[LDA] BeZn3S3Se [P3m1]: formation energy = -0.89 eV/atom
[r²SCAN] Zr6NbZn [Fmmm]: formation energy = 0.04 eV/atom
[TM] Cs6AgAuSe2 [P-6m2]: formation energy = -0.43 eV/atom
[r2SCAN+rVV10] NbPTe3Se [P1]: formation energy = -0.37 eV/atom
[r2SCAN+rVV10] InAl6P4Sb3 [Cm]: formation energy = -0.42 eV/atom
[r2SCAN+rVV10] Ag5TiS4 [P-1]: formation energy = -0.43 eV/atom
[LDA] Sc4As2PSe [P4/mmm]: formation energy = -1.60 eV/atom
[SevenNet-0 (machine-learned potential)] K2AlGaTe4 [I-42m]: formation energy = -0.77 eV/atom
[r2SCAN+rVV10] C18H32N8O6PtS4 [P-1]: formation energy = -0.28 eV/atom
[PBEsol] sodium sulphite (Na2SO3) [P21/c]: formation energy = -1.74 eV/atom; vs experiment: Na2SO3 (P-3): formation enthalpy -1100.8 kJ/mol, or -1.9015 eV/atom (298 K)
[r2SCAN+rVV10] CaLaPTe [R3m]: formation energy = -1.82 eV/atom
[HSE06] Ti4AgAl5 [P4/mmm] (remark: doubtful: it includes the strain energy of another functional's geometry): formation energy = -0.40 eV/atom
[r²SCAN] Li2UHf2Se6 [C2/m]: formation energy = -1.51 eV/atom
[r2SCAN+rVV10] Cs2MgTiTe4 [Fddd]: formation energy = -1.12 eV/atom
[r2SCAN+U] KCuO2 [Cmcm]: formation energy = -1.14 eV/atom
[r2SCAN+rVV10] Ba2SrMgO [P4/mmm]: formation energy = -1.16 eV/atom